DFT results

r2SCAN predicts that Hf₄ZnC₂N (R-3m, no. 166) has a volume of the unit cell (hexagonal axes) of 334.3 Å³ and a number of formula units Z of 3.
r2SCAN predicts that SnGeO4 (P-421m) has a volume of the unit cell of 128.4 Å³, a number of atoms in the cell of 12 and a volume per atom of 10.70 Å³.